DFT results

At the optB88-vdW level, indium niobate (InNbO$_{4}$) (P2/c) shows an effective isotropic shear modulus μ of 63.2 GPa, an orientation-averaged Young's modulus of 168 GPa, a Poisson's ratio (polycrystalline average) of 0.332, a C$_{11}$ of 242 GPa, a C$_{12}$ of 139 GPa and a C$_{13}$ of 140 GPa.
According to r2SCAN+rVV10, MgH$_{2}$(100) with a NbP(001) overlayer has a shortest interatomic distance across the interface of 1.93 Å.
According to DFT (r2SCAN), RuGaO$_{4}$ (I4$_{1}$md) has a largest atomic magnetic moment of 1.40 μB, a saturation magnetization of 0.00 T and an E(lowest non-FM order) − E(FM) of -149 meV per magnetic atom.
At the DD-RSH-CAM level, a gallium atom occupying a germanium lattice site in ordered GeSe$_{0.25}$S$_{0.75}$ (P$\bar{1}$) (crystallographic site 2i, (x, y, z) = (0.38, 0.25, 0.88)) shows an E$_{ZPL}$ (electron capture, initial charge 0) of 1.05 eV, a reorganisation energy λ for electron capture by a centre of charge 0 of 0.46 eV, an average vibrational quantum for electron capture by a centre of charge 0 of 27 meV, a lower bound on the Huang–Rhys factor S for electron capture in charge state 0 of 17.3, a classical electron capture barrier ΔE$_{b}$ (initial charge 0) of 0.19 eV and a luminescence peak if a centre of charge 0 captures an electron radiatively of 0.59 eV.
According to vdW-DF-cx, rucklidgeite (Bi$_{2}$PbTe$_{4}$) has a volume of 33.7 Å³/atom.
According to DFT (r2SCAN), IrSnRhO$_{6}$ (P4$_{2}$nm) has a C11 of 286 GPa, a C12 of 218 GPa, a C13 of 180 GPa, a C33 of 521 GPa, a C44 of 103 GPa and a C66 of 220 GPa.
According to DFT (r2SCAN), AlMo$_{4}$Nb$_{5}$ (P4/mmm) has a ρλ along the worst axis of 22.1 ×10⁻¹⁶ Ω m².
At the DFT (r2SCAN) level, Al$_{2}$Mn$_{6}$MoTi$_{3}$ (P3m1) shows a volumetric mass density of 6.05 g cm⁻³, a cohesive energy per atom of 4.02 eV atom⁻¹ and a density of states at the Fermi level of 0.77 per eV per atom.
At the DFT (r2SCAN) level, strontium germanate (SrGeO$_{3}$) (C2/c) (600 K) shows a frequency at which the normalised accumulated lattice thermal conductivity for 100 nm crystallites reaches 50% of 69 cm^-1 and a frequency at which the normalised accumulated lattice thermal conductivity for 100 nm crystallites reaches 90% of 427 cm^-1.
At the r2SCAN with spin–orbit coupling level, electron transport in AlBiBa$_{2}$O$_{6}$ (Fm$\bar{3}$m) (remark: The undoped crystal's own electrons and holes change the coefficient by 10 μV/K or more up to 10¹⁸ per cm³ at 600 K and up to 10¹⁹ at 900 K, and the second set's often at heavier doping and lower temperature too. Those values hang on the gap, and on giving electrons and holes the same relaxation time. r2SCAN usually makes a gap too narrow. HSE06 gives these bands a gap of 1.24 eV) shows a S at carrier concentration 1e+18 cm⁻³ and T = 300 K of -246 μV K⁻¹, a S at carrier concentration 1e+19 cm⁻³ and T = 300 K of -92 μV K⁻¹ and a S at carrier concentration 1e+20 cm⁻³ and T = 300 K of -28 μV K⁻¹.
According to DFT (r2SCAN), CoPaO4 (I41/amd) has an enthalpy of formation of -2.68 eV atom⁻¹.
At the DFT (r2SCAN) level, Y(NO3)3 (P21/c) shows an incompressibility of 21 GPa.
According to DFT (r2SCAN), RuV$_{6}$Si (Pm$\bar{3}$) has a modulus of rigidity of 99.8 GPa, a tensile modulus of 260 GPa, a Poisson ratio (ν) of 0.30, a volumetric mass density of 6.91 g cm⁻³, a bulk modulus of 223 GPa and a universal anisotropy index A^U of 0.11.
At the DFT (r2SCAN) level, a random substitutional alloy of (Gd$_{x}$Y$_{1-x}$)$_{2}$Ti$_{2}$O$_{7}$ (x = 0.625) (Fd$\bar{3}$m) shows a mixing energy per atom (ΔE$_{mix}$) of 0.1 meV/atom, an interaction parameter of mixing Ω$_{mix}$ of 0.002 eV per shared site, a volumetric mass density of 5.99 g cm⁻³ and a V/V$_{Vegard}$ − 1 of 0.0 %.
According to r2SCAN with spin–orbit coupling, ordered RbI$_{0.5}$Br$_{1.5}$ (P4$_{2}$/nmc) has a spin splitting of the valence band of 0.00 meV, a k-linear spin-splitting coefficient of the valence band of 0.00 eV Å, a CB spin splitting of 0.00 meV and a spin-splitting coefficient α$_{CB}$ of 0.00 eV Å.
At the DFT (r2SCAN) level, Ni$_{12}$MnSi$_{3}$ (P4/mmm) shows a saturation magnetization of 0.48 T and a Fermi-level spin polarization of -51 %.